## CuAu14Ga [Amm2]
r2SCAN results
4p orbital population per Ga atom (occupied states): 2.5
normalized first moment of the occupied Ga 4p projected density of states about EF: -4.42 eV

## La4Zr3O12 [P1]
r2SCAN results
5d orbital population per La atom (occupied states): 1.1
occupied La 5d band center relative to the valence band maximum: -2.15 eV
4f orbital population per La atom (occupied states): 0.2
occupied La 4f band center relative to the valence band maximum: -1.12 eV
4d orbital population per Zr atom (occupied states): 1.7
occupied Zr 4d band center relative to the valence band maximum: -2.56 eV

## PtCu15Zn4 [P4/mmm]
r2SCAN results
5d orbital population per Pt atom (occupied states): 9.3
normalized first moment of the occupied Pt 5d projected density of states about EF: -3.38 eV
3d orbital population per Cu atom (occupied states): 9.8
normalized first moment of the occupied Cu 3d projected density of states about EF: -3.10 eV
3d orbital population per Zn atom (occupied states): 10
normalized first moment of the occupied Zn 3d projected density of states about EF: -7.69 eV

## KNiAl2(PO4)3·2H2O [C2/c]
r2SCAN+U results
1s orbital population per H atom (occupied states): 0.4
occupied H 1s band center relative to the valence band maximum: -7.09 eV
3p orbital population per P atom (occupied states): 1.1
occupied P 3p band center relative to the valence band maximum: -5.40 eV
2p orbital population per O atom (occupied states): 5.1
occupied O 2p band center relative to the valence band maximum: -3.23 eV

## CuPd5Se8 [F-43m]
r2SCAN results
3d orbital population per Cu atom (occupied states): 9.7
normalized first moment of the occupied Cu 3d projected density of states about EF: -2.63 eV
4d orbital population per Pd atom (occupied states): 8.8
normalized first moment of the occupied Pd 4d projected density of states about EF: -3.78 eV
4p orbital population per Se atom (occupied states): 4.4
normalized first moment of the occupied Se 4p projected density of states about EF: -3.79 eV

## Ir2NiGa [Fm-3m]
r2SCAN results
4p orbital population per Ga atom (occupied states): 2.4
normalized first moment of the occupied Ga 4p projected density of states about EF: -4.90 eV

## C14H16CoN6O4S2 [P-1]
r2SCAN+rVV10 results
3d orbital population per Co atom (occupied states): 7.2
occupied Co 3d band center relative to the valence band maximum: -1.86 eV
2p orbital population per C atom (occupied states): 2.4
occupied C 2p band center relative to the valence band maximum: -5.72 eV
2p orbital population per O atom (occupied states): 4.9
occupied O 2p band center relative to the valence band maximum: -4.91 eV

## LaY3Al2 [Pmc21]
r2SCAN results
5d orbital population per La atom (occupied states): 2.5
normalized first moment of the occupied La 5d projected density of states about EF: -1.34 eV
4f orbital population per La atom (occupied states): 0.1
normalized first moment of the occupied La 4f projected density of states about EF: -0.82 eV
4d orbital population per Y atom (occupied states): 2.0
normalized first moment of the occupied Y 4d projected density of states about EF: -1.39 eV

## YPt2Ge [Pnma]
r2SCAN results
4d orbital population per Y atom (occupied states): 2.0
normalized first moment of the occupied Y 4d projected density of states about EF: -3.19 eV
5d orbital population per Pt atom (occupied states): 9.0
normalized first moment of the occupied Pt 5d projected density of states about EF: -3.70 eV
4s orbital population per Ge atom (occupied states): 1.4
normalized first moment of the occupied Ge 4s projected density of states about EF: -9.90 eV

## C12H22O4 [P-1]
r2SCAN+rVV10 results
2p orbital population per C atom (occupied states): 2.8
occupied C 2p band center relative to the valence band maximum: -4.60 eV
1s orbital population per H atom (occupied states): 0.7
occupied H 1s band center relative to the valence band maximum: -4.53 eV
2p orbital population per O atom (occupied states): 4.4
occupied O 2p band center relative to the valence band maximum: -3.29 eV

## HoSe2 [P4/nmm]
r2SCAN results
5d orbital population per Ho atom (occupied states): 1.9
4p orbital population per Se atom (occupied states): 4.5
normalized first moment of the occupied Se 4p projected density of states about EF: -3.55 eV

## GdBr2F [P63/mmc]
r2SCAN+rVV10 results
2p orbital population per F atom (occupied states): 5.5
occupied F 2p band center relative to the valence band maximum: -4.92 eV

## Pd7SnP2Te2 [I4/mmm]
r2SCAN results
3p orbital population per P atom (occupied states): 3.4
normalized first moment of the occupied P 3p projected density of states about EF: -4.33 eV
5s orbital population per Te atom (occupied states): 1.8
normalized first moment of the occupied Te 5s projected density of states about EF: -11.61 eV
5p orbital population per Te atom (occupied states): 4.1
normalized first moment of the occupied Te 5p projected density of states about EF: -3.41 eV

## ordered Ba0.5Sr0.5RuSi [P4mm]
r2SCAN+rVV10 results
5p orbital population per Ba atom (occupied states): 6.0
normalized first moment of the occupied Ba 5p projected density of states about EF: -13.90 eV
4d orbital population per Ru atom (occupied states): 7.7
normalized first moment of the occupied Ru 4d projected density of states about EF: -2.41 eV
3p orbital population per Si atom (occupied states): 3.0
normalized first moment of the occupied Si 3p projected density of states about EF: -3.00 eV

## BaIn6Sn2 [P4/mmm]
r2SCAN results
5p orbital population per Ba atom (occupied states): 6.0
normalized first moment of the occupied Ba 5p projected density of states about EF: -14.15 eV
5s orbital population per In atom (occupied states): 1.3
normalized first moment of the occupied In 5s projected density of states about EF: -4.50 eV
5p orbital population per In atom (occupied states): 1.7
normalized first moment of the occupied In 5p projected density of states about EF: -3.50 eV

## Ba2AgIn [P4/mmm]
r2SCAN results
5p orbital population per Ba atom (occupied states): 6.0
normalized first moment of the occupied Ba 5p projected density of states about EF: -14.11 eV
4d orbital population per Ag atom (occupied states): 9.9
normalized first moment of the occupied Ag 4d projected density of states about EF: -4.65 eV
5s orbital population per In atom (occupied states): 1.7
normalized first moment of the occupied In 5s projected density of states about EF: -4.90 eV